DFT results

With AMSET without the carriers' screening of phonons (r2SCAN's bands fitted to HSE06's, with spin-orbit coupling), we obtain for scheelite-type BiAsO<sub>4</sub> (temperature: 900, bands: hse06, carriers: electrons, doping: 19) a Seebeck coefficient calculated with AMSET at 900 K and an electron concentration of 10¹⁹ cm⁻³ of -499 uV/K, a maximum n-type power factor at 900 K (AMSET) of 4.7 μW/(cm K²), a maximum n-type power factor along the best axis at 900 K (AMSET) of 5.8 μW/(cm K²), a thermoelectric power factor (PF) anisotropy ratio, best/worst axis, with electron doping optimised for the best axis (AMSET, T = 900 K) of 2.4 and a zT_max (n-type, 900 K, assumed κ<sub>lat</sub>) of 0.35.